Calculated properties

Mg4Te2I3Br (Cm) was studied in PET-OMat-S+D3(BJ) (machine-learned potential), where its conventional cell volume equals 589.8 Å³, its number of formula units Z equals 2 and its volume per atom equals 29.49 Å³.
Ni3Sn2Bi (Cmcm) was studied in BEEF-vdW, where its cell volume equals 447.4 Å³ and its number of formula units Z equals 4.
K4OI2 (I4/mmm) was studied in PET-OMat-S+D3(BJ) (machine-learned potential), where its unit-cell volume (Z = 2) equals 477.2 Å³.
BaLaO (P4/nmm) was studied in r²SCAN+rVV10, where its cell volume V equals 230.5 Å³ and its number of atoms in the cell equals 6.
Mn2IrRu2PtAl2 (P-4m2) was studied in SevenNet-0 (machine-learned potential), where its cell volume V (8 atoms) equals 111.1 Å³.
Within rVV10, C13H16Ru (P212121) is found to have a cell volume V (120 atoms) of 1014 Å³.
ordered NiGe0.25Si0.75 (Pm) was studied in SevenNet-0 (machine-learned potential), where its unit cell volume equals 100.5 Å³ and its number of atoms in the cell equals 8.
Sc6GeS4 (Cmcm) was studied in r²SCAN, where its conventional cell volume (Z = 4) equals 825.4 Å³.
Within vdW-DF-C09, Cu2HgPbS4 (I-42m) is found to have a volume of the unit cell (Z = 2) of 356.0 Å³ and a volume per atom of 22.25 Å³.
PbTiI6 (R3) was studied in vdW-DF2, where its volume of the unit cell (hexagonal axes) equals 996.4 Å³ and its number of formula units Z equals 3.
Hf15TaC8N8 (P1) was studied in DFT-LDA, where its volume of the conventional unit cell equals 368.0 Å³ and its number of atoms in the cell equals 32.
Ni2Pd3Ag (P4/mmm) was studied in r²SCAN, where its conventional cell volume equals 83.76 Å³ and its number of formula units Z equals 1.
Within GGA-PBEsol, BaS3 (P-421m) is found to have a cell volume of 189.2 Å³ and a number of atoms in the cell of 8.
Within PET-OMat-S (machine-learned potential), TaNbMoSi6 (P2) is found to have a cell volume V (9 atoms) of 128.9 Å³.
Within MACE-MPA-0 (machine-learned potential), delafossite CuScO2 (R-3m) is found to have a unit cell volume (hexagonal axes) of 157.4 Å³ and a number of atoms in the cell of 12.
LaOsSi3 (I4mm) was studied in HSE, where its unit cell volume (10 atoms) equals 181.5 Å³.